PET-OMat-S (machine-learned potential) gives Pt3Te2 (space group R32) a unit cell volume (hexagonal axes) of 325.5 Å³ and a number of atoms in the cell of 15. r2SCAN predicts that Fe3Pd2Pt (space group Cmmm) has a volume of the conventional unit cell of 165.4 Å³ and a number of atoms in the cell of 12. r2SCAN predicts that Sr2Hf3S8 (space group C2/m) has a unit-cell volume of 665.3 Å³ and a number of atoms in the cell of 26. PET-OMat-S (machine-learned potential) gives MgPdZn2 (space group Fm-3m) a cell volume V (16 atoms) of 246.8 Å³ and a volume per atom of 15.43 Å³. rev-vdW-DF2 predicts that Heusler ScPd2In has a unit cell volume (Z = 4) of 281.5 Å³ and a volume per atom of 17.59 Å³. HSE06 gives B4PAs2Sb (space group R3m) a unit cell volume (hexagonal axes, 24 atoms) of 338.8 Å³. r²SCAN+U gives MnCrF6 (space group P2_1/c) a cell volume V (Z = 2) of 193.1 Å³ and a volume per atom of 12.07 Å³. r²SCAN+rVV10 predicts that LuIrSi (space group Pnma) has a conventional cell volume (12 atoms) of 202.1 Å³. MACE-MPA-0 (machine-learned potential) gives Fe3Co2Ni (space group P-3m1) a unit cell volume of 70.14 Å³ and a number of atoms in the cell of 6. r²SCAN+rVV10 gives BiMg2Se3F (space group R-3) a unit cell volume (hexagonal axes) of 2729 Å³, a number of atoms in the cell of 126 and a volume per atom of 21.66 Å³. HSE06 predicts that zinc carbodiimide (ZnCN2) (space group R-3m) has a cell volume (hexagonal axes) of 129.1 Å³ and a number of formula units Z of 3. SevenNet-l3i5 (machine-learned potential) predicts that Li2ClF (space group P4/mmm) has a unit cell volume of 52.13 Å³, a number of formula units Z of 1 and a volume per atom of 13.03 Å³.